{"formula": "rhombohedral Ba2NCl", "sg": "R-3m", "xc": "r²SCAN and r²SCAN+rVV10", "static k value": 34.9}